Calculated properties

Hf6NiSb2 in P-62m, #189 was studied in hybrid DFT (HSE06), where its conventional cell volume equals 184.9 Å³ and its number of formula units Z equals 1.
CaPb2WO6 in C2/m, #12 was studied in DFT (r2SCAN), where its volume of the unit cell equals 284.1 Å³ and its number of atoms in the cell equals 20.
MgIr2B2 in Fddd was studied in DFT (r2SCAN), where its cell volume (Z = 8) equals 547.6 Å³ and its volume per atom equals 13.69 Å³.
Within r2SCAN+U, manganese(III) fluoride in C2/c, #15 is found to have a conventional cell volume of 203.2 Å³ and a number of atoms in the cell of 16.
beta-AgI in P63mc was studied in OFR2, where its volume of the conventional unit cell (4 atoms) equals 136.2 Å³.
Within DFT-LDA, boron phosphide in Fmm2, #42 is found to have a unit cell volume of 126.9 Å³, a number of atoms in the cell of 8 and a volume per atom of 15.86 Å³.
Within optB88-vdW, Al2Si2S3O3 in P1 is found to have a unit cell volume of 145.7 Å³, a number of atoms in the cell of 10 and a volume per atom of 14.57 Å³.
Sc3AlO6 in Cm, #8 was studied in DFT (PBEsol), where its cell volume V equals 224.1 Å³ and its number of atoms in the cell equals 20.